When perovskite strontium germanate is calculated with r2SCAN, the volume of the conventional unit cell is 55.15 Å³, the number of atoms in the cell is 5 and the volume per atom is 11.03 Å³.
When PtAl4 in I4/mmm is calculated with PBEsol, the conventional cell volume (Z = 2) is 154.8 Å³.
When ScGaF6 in Fm-3m is calculated with SOGGA11, the volume of the conventional unit cell (32 atoms) is 514.2 Å³ and the volume per atom is 16.07 Å³.
We ran r2SCAN on Ca2ZrNbO6 in I4/m and found that its unit cell volume is 255.2 Å³, its number of formula units Z is 2 and its volume per atom is 12.76 Å³.